Computed values

According to HSE06, ordered Hf<sub>0.75</sub>Zr<sub>0.25</sub>S<sub>2</sub> (R-3m, No. 166) has a calculated band gap of 1.70 eV. At the r2SCAN level, La<sub>3</sub>Ni<sub>2</sub>Ag<sub>2</sub>Si<sub>4</sub> (Immm, No. 71) shows an absorption cross section per unit volume of a small sphere in water from 400 to 700 nm of 17 μm²/μm³ and an absorption cross section per unit volume of a small sphere in water from 700 to 1350 nm of 8.7 μm²/μm³. At the r2SCAN + SOC level, holes in Zr2TiPd4Sb4 (I-42m) (remark: The undoped crystal's own electrons and holes change the coefficient by 10 μV/K or more up to 10¹⁸ per cm³ at 600 K and up to 10¹⁹ at 900 K, and the second set's often at heavier doping and lower temperature too. Those values hang on the gap, and on giving electrons and holes the same relaxation time. HSE06 gives these bands a gap of 0.79 eV) shows a thermopower S with 1e+18 carriers/cm³ at 900 K of 88 μV K⁻¹, a thermopower S with 1e+19 carriers/cm³ at 900 K of 335 μV K⁻¹, a thermopower S with 1e+20 carriers/cm³ at 900 K of 309 μV K⁻¹ and a thermopower S with 1e+21 carriers/cm³ at 900 K of 147 μV K⁻¹. According to r2SCAN, In<sub>3</sub>Ga<sub>4</sub>P<sub>6</sub>As (Cm, No. 8) (-2.25% biaxial strain in the (100) plane, other dimensions held) has a mean nearest-neighbor separation of 2.372 Å, a shortest P nearest-neighbour distance of 2.313 Å and a largest P–ligand distance in the first coordination shell of 2.519 Å.